Simulation summary

* Ag4P3 in #191: r2SCAN+rVV10 ΔEf 0.2 eV/atom
* MoReS2Te2 in #8: PET-OMat-S (machine-learned potential) (remark: doubtful: it includes the strain energy of another functional's geometry) ΔEf -0.3 eV/atom